## MoSi2-type Hf2Cu (I4/mmm)
r2SCAN+rVV10 results
cell volume (Z = 2): 109.9 Å³
volume per atom: 18.31 Å³